DFT results

According to DFT-r2SCAN, AlB2-type titanium diboride [P6/mmm, no. 191] (remark: without LO-TO splitting) has an ω_max(Γ) of 892 cm⁻¹.